Computed values

SmAg₂Si₂ [I4/mmm] / r2SCAN / shear modulus 61.7 GPa / Young's modulus 155 GPa / Poisson ratio 0.25 / density 7.48 g/cm³ / hydrostatic bulk modulus 105 GPa / universal anisotropy index 0.15
Sr₁₁Ge₄N₆ [P4/nbm] / r2SCAN / shear modulus 32.8 GPa / Young's modulus 79.8 GPa / Poisson ratio 0.22 / density 4.48 g/cm³ / hydrostatic bulk modulus 46.7 GPa / universal anisotropy index 0.15
YMgCu2Ge2 [P-3m1] / r2SCAN / shear modulus 57.9 GPa / Young's modulus 144 GPa / Poisson ratio 0.24 / density 6.23 g/cm³ / hydrostatic bulk modulus 89.4 GPa / universal anisotropy index 0.62
BaC6 [P63/mmc] / r2SCAN / shear modulus 95 GPa / Young's modulus 234 GPa